* La2PdGe2 [C2/m]: r²SCAN unit cell volume (Z = 4) 495.6 Å³, volume per atom 24.78 Å³
* As₂O₆Zn₃ [No. 55]: r²SCAN unit cell volume 689.9 Å³, number of formula units Z 4, volume per atom 15.68 Å³
* CaO [No. 194]: r²SCAN unit cell volume (Z = 2) 54.97 Å³, volume per atom 13.74 Å³
* Ga₇Ni₃ [No. 229]: r2SCAN+rVV10 unit cell volume 578.8 Å³, number of formula units Z 4
* InAlO3 [P63/mmc]: HSEsol unit cell volume (Z = 2) 106.1 Å³, volume per atom 10.61 Å³
* ReW [No. 221]: PW91 unit cell volume 31.37 Å³, number of atoms in the cell 2, volume per atom 15.68 Å³
* Ca₂MgNi₂ [No. 71]: r²SCAN unit cell volume (Z = 2) 209.0 Å³
* rock salt InSe: r²SCAN unit cell volume (Z = 4) 202.2 Å³
* Al₂InLa₂Sb [No. 44]: r²SCAN unit cell volume (12 atoms) 326.1 Å³
* Br₃CoLa₃ [No. 221]: PET-OMat-S (machine-learned potential) unit cell volume (7 atoms) 218.8 Å³
* InB5P4As2 [P3m1]: HSE unit cell volume (12 atoms) 173.6 Å³
* NaCaPuF6 [P3]: r²SCAN unit cell volume 116.6 Å³, number of formula units Z 1
* YScAg2 [Fm-3m]: GGA-PBEsol unit cell volume (16 atoms) 339.7 Å³
* GeSn [No. 160]: MACE-MPA-0 (machine-learned potential) unit cell volume (hexagonal axes) 876.2 Å³, number of atoms in the cell 30
* half-Heusler FeSbTa: SevenNet-l3i5 (machine-learned potential) unit cell volume 211.3 Å³, number of atoms in the cell 12
* Ni10Ge2AsO16 [R-3m]: r²SCAN unit cell volume (hexagonal axes, Z = 3) 858.7 Å³, volume per atom 9.870 Å³
* PtAuCu6 [Fm-3m]: DFT-LDA unit cell volume (32 atoms) 388.6 Å³
* Li₂MoN₄Si [No. 82]: r²SCAN unit cell volume 180.6 Å³, number of formula units Z 2
* CGeSn₆ [No. 156]: r²SCAN unit cell volume 229.1 Å³, number of formula units Z 1
* P2-NaCoO2 [P63/mmc]: r2SCAN+rVV10 unit cell volume 73.92 Å³, number of formula units Z 2
* CdMgSe₃TeZn₂ [No. 8]: DFT-LDA unit cell volume 409.1 Å³, number of formula units Z 2, volume per atom 25.57 Å³
* SrBaBi [I4/mmm]: r²SCAN unit cell volume (12 atoms) 497.6 Å³, volume per atom 41.47 Å³
* Cu3Sb [Fm-3m]: PET-OMAD-S (machine-learned potential) unit cell volume (Z = 4) 230.8 Å³
* CaINSr [No. 164]: r²SCAN unit cell volume (Z = 2) 199.5 Å³, volume per atom 24.93 Å³
* NpSc2Hf2Pt5 [Cmcm]: r²SCAN unit cell volume (Z = 4) 775.2 Å³
* Ag₃Al₂ITe₄ [No. 1]: r2SCANh unit cell volume (Z = 1) 317.2 Å³
* CaNiSrZn [No. 160]: MACE-MPA-0 (machine-learned potential) unit cell volume (hexagonal axes) 354.1 Å³, number of formula units Z 3, volume per atom 29.51 Å³
* IrTaTiV [No. 216]: r²SCAN unit cell volume 244.8 Å³, number of atoms in the cell 16, volume per atom 15.30 Å³
* C₃TaTi₂ [No. 164]: r²SCAN unit cell volume (Z = 1) 62.94 Å³
* Pd₃SiY₄ [No. 25]: r²SCAN unit cell volume (8 atoms) 180.2 Å³
* W2AlN [P63/mmc]: GGA-PBE unit cell volume (Z = 2) 103.7 Å³
* Cd2Sn2PSb3 [C2]: r²SCAN unit cell volume 517.3 Å³, number of formula units Z 2